When Li2CuF4 in Cmce, No. 64 is calculated with r2SCAN meta-GGA, the net spin moment is 0.00 μ_B/atom.
When Na2HgI4 in P-4m2, No. 115 is calculated with r2SCAN with spin-orbit coupling, the valley splitting at the valence band maximum (r2SCAN) is 0.000 meV.